Mn3Al9Si [P63/mmc] by r2SCAN -> saturation magnetisation μ_0M_s 0.33 T, P(EF) -4 %
CeIr2Zn20 [Fd-3m] by r2SCAN -> saturation magnetisation μ_0M_s 0.028 T, P(EF) 38 %
BaMn₂N₃ [Cmcm, no. 63] by r2SCAN -> saturation magnetisation μ_0M_s 0.050 T, P(EF) 17 %
RbPuSeS [R3m, no. 160] by r2SCAN+rVV10 -> saturation magnetisation μ_0M_s 0.48 T
Cs5AmO6 [C2/m] by r2SCAN -> saturation magnetisation μ_0M_s 0.083 T
Zr₂NiZn₃ [P6₃/mmc, no. 194] by r2SCAN -> saturation magnetisation μ_0M_s 0.24 T, P(EF) 28 %